First-principles data

formula	space group	method	result
orthorhombic MgNiF4	Cmmm, no. 65	r2SCAN+U	Ni quadrupolar coupling magnitude 4.24 MHz; position of the highest-frequency peak in the nickel NQR spectrum 2.14 MHz
monoclinic BaMnSe3	C2/c, no. 15	r2SCAN+rVV10	Mn quadrupolar coupling magnitude 11.2 MHz; position of the highest-frequency peak in the manganese NQR spectrum 3.13 MHz
Ni2BeSi2	P-3m1	r2SCAN meta-GGA	Be quadrupolar coupling magnitude 0.697 MHz; position of the highest-frequency peak in the beryllium NQR spectrum 0.349 MHz; electric field gradient (EFG) V_zz at silicon nuclei -3.07 ×10²¹ V/m²; silicon electric field gradient (EFG) asymmetry parameter 0.00
tetragonal LiEu2H4	I4/mmm, no. 139	r2SCAN meta-GGA	Eu quadrupolar coupling magnitude 35.0 MHz; position of the highest-frequency peak in the europium NQR spectrum 10.5 MHz
rhombohedral Pb2ZrTiO6	R3m, no. 160	r2SCAN meta-GGA	Ti quadrupolar coupling magnitude 10.6 MHz; position of the highest-frequency peak in the titanium NQR spectrum 2.28 MHz
tetragonal MoPd9Cu2	P4/mmm, no. 123	r2SCAN meta-GGA	Cu quadrupolar coupling magnitude 3.46 MHz; position of the highest-frequency peak in the copper NQR spectrum 1.73 MHz
tetragonal K2CaSnSe4	I-42m, no. 121	r2SCAN+rVV10	Ca quadrupolar coupling magnitude 2.66 MHz; position of the highest-frequency peak in the calcium NQR spectrum 0.570 MHz; electric field gradient (EFG) V_zz at tin nuclei -2.12 ×10²¹ V/m²; tin electric field gradient (EFG) asymmetry parameter 0.00; electric field gradient (EFG) V_zz at selenium nuclei 33.2 ×10²¹ V/m²; selenium electric field gradient (EFG) asymmetry parameter 0.10
orthorhombic Mg2BiH	Pnma, no. 62	r2SCAN meta-GGA	H quadrupolar coupling magnitude 0.035 MHz; position of the highest-frequency peak in the hydrogen NQR spectrum 0.028 MHz
CsCuScF6	Imma	r2SCAN+U	Cu quadrupolar coupling magnitude 157 MHz; position of the highest-frequency peak in the copper NQR spectrum 78.7 MHz; electric field gradient (EFG) V_zz at scandium nuclei 2.96 ×10²¹ V/m²; scandium electric field gradient (EFG) asymmetry parameter 0.45; Sc quadrupolar coupling magnitude 15.8 MHz; position of the highest-frequency peak in the scandium NQR spectrum 3.31 MHz
orthorhombic EuAl2Se2S2	Cccm, no. 66	r2SCAN+rVV10	S quadrupolar coupling magnitude 7.79 MHz; position of the highest-frequency peak in the sulfur NQR spectrum 4.23 MHz
orthorhombic MgRuIn2	Cmcm, no. 63	r2SCAN meta-GGA	Ru quadrupolar coupling magnitude 25.1 MHz; position of the highest-frequency peak in the ruthenium NQR spectrum 7.28 MHz; electric field gradient (EFG) V_zz at indium nuclei -12.9 ×10²¹ V/m²; indium electric field gradient (EFG) asymmetry parameter 0.63; In quadrupolar coupling magnitude 240 MHz; position of the highest-frequency peak in the indium NQR spectrum 38.8 MHz
monoclinic SiTeI	C2/m, no. 12	r2SCAN+rVV10	I quadrupolar coupling magnitude 1282 MHz; position of the highest-frequency peak in the iodine NQR spectrum 384 MHz
orthorhombic Cr2CoRh	Pmmm, no. 47	r2SCAN meta-GGA	Co quadrupolar coupling magnitude 42.5 MHz; position of the highest-frequency peak in the cobalt NQR spectrum 8.82 MHz; electric field gradient (EFG) V_zz at rhodium nuclei 3.00 ×10²¹ V/m²; rhodium electric field gradient (EFG) asymmetry parameter 0.47
orthorhombic MnNb2O6	Pbcn, no. 60	r2SCAN+U	Nb quadrupolar coupling magnitude 53.1 MHz; position of the highest-frequency peak in the niobium NQR spectrum 8.82 MHz
orthorhombic KGeBr3	Pna21, no. 33	r2SCAN+rVV10	Ge quadrupolar coupling magnitude 17.9 MHz; position of the highest-frequency peak in the germanium NQR spectrum 2.95 MHz
orthorhombic LaNi5Ga2	Immm, no. 71	r2SCAN meta-GGA	Ga quadrupolar coupling magnitude 13.5 MHz; position of the highest-frequency peak in the gallium NQR spectrum 6.76 MHz
monoclinic Pb2Cd(BO3)2	C2/m, no. 12	r2SCAN meta-GGA	B quadrupolar coupling magnitude 2.58 MHz; position of the highest-frequency peak in the boron NQR spectrum 1.29 MHz
Ba5(AsO4)3Cl apatite	-	r2SCAN meta-GGA	Cl quadrupolar coupling magnitude 4.98 MHz; position of the highest-frequency peak in the chlorine NQR spectrum 2.49 MHz
tetragonal Ba2Pd3CuSn4	P-4m2, no. 115	r2SCAN meta-GGA	Cu quadrupolar coupling magnitude 4.44 MHz; position of the highest-frequency peak in the copper NQR spectrum 2.22 MHz
tetragonal CoIn2Te4	I-42m, no. 121	r2SCAN+rVV10	In quadrupolar coupling magnitude 27.9 MHz; position of the highest-frequency peak in the indium NQR spectrum 4.65 MHz; electric field gradient (EFG) V_zz at tellurium nuclei -29.2 ×10²¹ V/m²; tellurium electric field gradient (EFG) asymmetry parameter 0.45
monoclinic Ti8CuBi2	C2/m, no. 12	r2SCAN meta-GGA	Bi quadrupolar coupling magnitude 85.4 MHz; position of the highest-frequency peak in the bismuth NQR spectrum 14.0 MHz
orthorhombic Mg2Zn3Ga4	Fmmm, no. 69	r2SCAN meta-GGA	Ga quadrupolar coupling magnitude 11.4 MHz; position of the highest-frequency peak in the gallium NQR spectrum 6.20 MHz
monoclinic C6H4CuN2O10	C2/c, no. 15	r2SCAN+U+rVV10	N quadrupolar coupling magnitude 0.960 MHz; position of the highest-frequency peak in the nitrogen NQR spectrum 0.875 MHz
hexagonal Au6ZnAl	P-6m2, no. 187	r2SCAN meta-GGA	Al quadrupolar coupling magnitude 0.377 MHz; position of the highest-frequency peak in the aluminum NQR spectrum 0.113 MHz